First-principles data

At the DFT (r2SCAN) level, RbVBr3 in P63/mmc (remark: other calculations of this phase find no net moment) shows a net magnetic moment of 3.0 μB per formula unit. At the hybrid DFT (HSE06) level, Ni$_{3}$Fe in P4/nmm, no. 129 (remark: another spin order may be lower) shows a net magnetic moment of 5.23 μB per formula unit. At the r2SCAN+U level, Mn(SeO$_{3}$)$_{2}$ (manganese(IV) selenite) in P2$_{1}$/c, no. 14 shows a net magnetic moment of 3.00 μB per formula unit. According to DFT (r2SCAN), NiPd in P4/nmm, no. 129 has a net magnetic moment of 1.1 μB per formula unit. At the DFT (PBEsol) level, LiCoNbSe$_{4}$ in R3m, no. 160 shows a net magnetic moment of 0.00 μB per formula unit. At the DFT (r2SCAN) level, Ca$_{2}$Rh$_{2}$PdSi in C2/m, no. 12 shows a net magnetic moment of 0.00 μB per formula unit. According to DFT (r2SCAN), K$_{2}$Ca$_{2}$Si$_{2}$O$_{7}$ in C2/m, no. 12 has a net magnetic moment of 0.00 μB per formula unit. According to DFT (r2SCAN), CdRbAsTe3 in Pmn2_1, No. 31 has a net magnetic moment of 0.00 μB per formula unit. At the r2SCAN+rVV10 level, AuGeP in R3m shows a net magnetic moment of 0.00 μB per formula unit. At the DFT (r2SCAN) level, Ca$_{2}$Y$_{3}$Ni$_{10}$Ir$_{2}$ in Imm2, no. 44 shows a net magnetic moment of 0.00 μB per formula unit. According to DFT (r2SCAN), Li$_{3}$Cr$_{3}$TiO$_{8}$ in C2/m, no. 12 (remark: another spin order may be lower) has a net magnetic moment of 3.0 μB per formula unit. At the DFT (r2SCAN) level, YIrSi in F-43m, no. 216 shows a net magnetic moment of 0.00 μB per formula unit. According to vdW-DF3-opt2, Na$_{3}$Cd$_{2}$Cl$_{7}$ in R-3m, no. 166 has a net magnetic moment of 0.00 μB per formula unit. At the DFT (PBEsol) level, Y$_{2}$Ti$_{2}$O$_{7}$ (yttrium dititanate) in C2/m, no. 12 shows a net magnetic moment of 0.00 μB per formula unit. At the DFT (r2SCAN) level, Na$_{2}$Bi$_{3}$Te$_{6}$ in R-3m, no. 166 shows a net magnetic moment of 0.00 μB per formula unit. According to DFT (r2SCAN), Sr$_{3}$Ag$_{2}$Zn$_{4}$Ge$_{6}$ in I4/mmm, no. 139 has a net magnetic moment of 0.00 μB per formula unit. According to r2SCAN+rVV10, Li$_{2}$Sr$_{2}$AlN$_{3}$ in P3m1, no. 156 has a net magnetic moment of 0.00 μB per formula unit. At the hybrid DFT (HSE06) level, Al$_{2}$SbP in I-42d, no. 122 shows a net magnetic moment of 0.00 μB per formula unit. According to r2SCAN+U+rVV10, CuSeO$_{4}$ (copper selenate) in Pnma, no. 62 has a net magnetic moment of 0.00 μB per formula unit. At the DFT (PBE) level, CsPb$_{2}$Nb$_{3}$O$_{10}$ in P4/mmm, no. 123 shows a net magnetic moment of 0.00 μB per formula unit. According to WC, TiCrB3 in Cmcm (remark: other calculations of this phase find no net moment) has a net magnetic moment of 0.95 μB per formula unit. At the hybrid DFT (HSE06) level, Co$_{10}$Ge$_{3}$O$_{16}$ in R-3m, no. 166 shows a net magnetic moment of 0.00 μB per formula unit. At the r2SCAN+rVV10 level, ThBi$_{2}$ in P4/nmm, no. 129 shows a net magnetic moment of 0.00 μB per formula unit. According to r2SCAN+rVV10, KLiWCl$_{6}$ in Pmmm, no. 47 has a net magnetic moment of 0.00 μB per formula unit. According to DFT (PBEsol), Fe$_{5}$Ni in P-3m1, no. 164 has a net magnetic moment of 13.36 μB per formula unit. At the r2SCAN+U level, BiCrSnO6 in P42nm shows a net magnetic moment of 0.00 μB per formula unit. According to DFT (r2SCAN), YZr$_{4}$N$_{4}$ in C2/m, no. 12 has a net magnetic moment of 0.00 μB per formula unit. According to DFT (r2SCAN), Pt$_{5}$HgAs in P4/mmm, no. 123 has a net magnetic moment of 0.00 μB per formula unit. At the DFT (PBEsol) level, Mn$_{3}$SnC in Cmcm, no. 63 (remark: another spin order may be lower) shows a net magnetic moment of 6.56 μB per formula unit. At the r2SCAN+rVV10 level, YTeI in Pmmn, no. 59 shows a net magnetic moment of 0.00 μB per formula unit. At the DFT (PBEsol) level, CsPaSe$_{3}$ in Pm-3m, no. 221 shows a net magnetic moment of 0.00 μB per formula unit. According to hybrid DFT (HSE06), AcCoO3 in Imma has a net magnetic moment of 0.00 μB per formula unit.